Computed values

We ran r2SCAN+rVV10 on C₃H₉Cl₂CuNO₂ (P2₁/c, No. 14) and found that its Cu atomic magnetic moment μ(Cu) is 0.65 μB.
When SrAlSiN₃ (Pmn2₁, No. 31) is calculated with r2SCAN+rVV10, the V/N is 12.1 Å³ per atom.
When SrScPt₂Zn (I-4m2, No. 119) is calculated with HSE06, the average DOS within approximately ±0.2 eV of the Fermi level is 0.424 states/eV per atom.
When Ag2InTe3 (Imm2) is calculated with r2SCAN, the mass per unit volume is 5.99 g/cm³, the crystal binding energy relative to isolated atoms is 2.72 eV atom⁻¹ and the total DOS at the Fermi energy is 0.516 per eV per atom.
We ran r2SCAN+rVV10 on Rb₃TlCl₆ (P2₁/c, No. 14) and found that its computed energy band gap is 2.77 eV.
We ran r2SCAN on YAg₂Zn₂ (I4/mmm, No. 139) (-1.2% biaxial strain in the (110) plane) and found that its ε_zz (z normal to the (110) plane) is 1.035 %.
We ran r2SCAN+rVV10 on K₂SeI₂Br₄ (I4/m, No. 87) and found that its mean atoms-in-molecules (AIM) charge on K is 0.86 e, its mean atoms-in-molecules (AIM) charge on Se is 0.70 e, its mean atoms-in-molecules (AIM) charge on I is -0.33 e and its mean atoms-in-molecules (AIM) charge on Br is -0.44 e.
When Sb₂SSeTe (P2₁/m, No. 11) (+3% biaxial strain in the (010) plane) is calculated with r2SCAN+rVV10, the computed energy band gap is 0.48 eV.
We ran r2SCAN on ZrCu₅ (P6/mmm, No. 191) and found that its Re ε_r at 633 nm wavelength is -7.5 and its Im(ε) at 633 nm is 20.
We ran r2SCAN on ordered W₀.₅Mo₀.₅Pt (P4/mmm, No. 123) and found that its average DOS within approximately ±0.2 eV of the Fermi level is 0.784 states/eV per atom, its mean magnitude of the group velocity on the Fermi surface is 4.332 10⁵ m/s, its Hill shear modulus is 152.7 GPa, its E_VRH is 392.5 GPa, its C11 is 622.1 GPa and its C12 is 81.05 GPa.
We ran r2SCAN+U on Rb₂BaCr₃F₁₂ (R-3m, No. 166) and found that its ΔE_f is -3.22 eV atom⁻¹.
When Y₆CrSi₂S₁₄ (P1, No. 1) is calculated with r2SCAN, the stiffness coefficient c24 is 0.8 GPa, the stiffness coefficient c25 is 2.8 GPa, the stiffness coefficient c26 is -2.0 GPa, the stiffness coefficient c34 is 0.3 GPa, the stiffness coefficient c35 is -1.4 GPa and the stiffness coefficient c36 is 1.3 GPa.
We ran HSE06 on RbNa2CrO4 (I-42m) and found that its largest magnitude of the magnetisation integrated over one Cr-centred atomic sphere is 0.80 μB.
When Ba₃PtO₄ (I4/mmm, No. 139) is calculated with r2SCAN, the computed direct gap E_g^dir is 2.15 eV and the computed band gap in the presence of spin-orbit coupling is 1.98 eV.
We ran r2SCAN+U on KMgMoF₆ (Imma, No. 74) and found that its Mo atomic magnetic moment μ(Mo) is 1.74 μB.
When CrVO4-type VPO₄ (Cmcm, No. 63) is calculated with r2SCAN+U+rVV10, the bulk modulus B is 123 GPa.
We ran r2SCAN+rVV10 on TiSbS₄ (C2/m, No. 12) and found that its reflectivity for light of wavelength 450 nm is 26 %, its reflectivity for light of wavelength 550 nm is 26 %, its reflectivity for light of wavelength 633 nm is 30 % and its reflectivity for light of wavelength 650 nm is 32 %.
We ran r2SCAN+rVV10 on neptunium-237 Mössbauer spectra of Cs₂Dy₂NpS₆ (C2/m, No. 12) and found that its chemical isomer shift of neptunium with respect to NpAl₂ is -4 mm/s.
We ran r2SCAN on Sc₂Ti₄Ga₃N₃ (C2/c, No. 15) and found that its worst-axis resistivity scaling figure of merit ρ_0 × λ is 58.5 ×10⁻¹⁶ Ω m².
We ran HSE06 on RhIn₂ (P4/mmm, No. 123) and found that its min. optical phonon freq. at Γ (imag. as negative) is 81.87 cm^-1.
When CuMn₂As₂O₈ (P-1, No. 2) is calculated with HSE06, the computed energy band gap is 2.37 eV.
When TiTa3C4 (Pm-3m) is calculated with r2SCAN, the V/N is 10.9 Å³ per atom.
We ran r2SCAN+rVV10 on ScSbS₂F₂ (Pmn2₁, No. 31) (remark: doubtful) and found that its harmonic mean of the directional hole effective masses is 0.993 m0.
We ran r2SCAN on FeNi₆Rh₂ (C2/m, No. 12) and found that its worst-axis resistivity scaling figure of merit ρ_0 × λ is 10.3 ×10⁻¹⁶ Ω m² and its spin polarization of the current is 52 %.
When C3H11AlOSi (C2/c) is calculated with r2SCAN+rVV10, the band gap pressure coefficient is 293 meV/GPa, the computed band gap volume deformation potential is -2.09 eV, the computed direct-gap volume deformation potential a_V is -1.88 eV and the hydrostatic bulk modulus is 7.1 GPa.
We ran WC on WNb (Cmmm, No. 65) and found that its average DOS within approximately ±0.2 eV of the Fermi level is 0.643 states/eV per atom and its mean magnitude of the group velocity on the Fermi surface is 7.336 10⁵ m/s.
When ordered AgGa₂AsSe₀.₅S₁.₅ (C2, No. 5) is calculated with WC, the V/N is 22.6 Å³ per atom.
We ran r2SCAN on PbBiCu₄FeS₆ (Pmc2₁, No. 26) and found that its average iron spin moment with its induced spin polarisation included is 4.47 μB.
When Li₂FeScO₄ (Imma, No. 74) is calculated with HSE06, the largest magnitude of the magnetisation integrated over one Fe-centred atomic sphere is 4.04 μB and the largest magnitude of the magnetisation integrated over one O-centred atomic sphere is 0.22 μB.
When YAuTe2 (R3m) is calculated with r2SCAN+rVV10, the distance between the nearest gold and tellurium atoms is 2.76 Å and the distance between the nearest yttrium and gold atoms is 3.00 Å.
When Fr2Rh3O4 (Fmmm) is calculated with r2SCAN, the V/N is 22.1 Å³ per atom.
When monolayer MoSe2 on VTe2 is calculated with r2SCAN+rVV10 with HSE06 band edges (remark: this method failed a lab check: a barrier's change between two contacts, against spectra), the φ_Bn is 1.037 eV and the φ_Bp is 0.768 eV.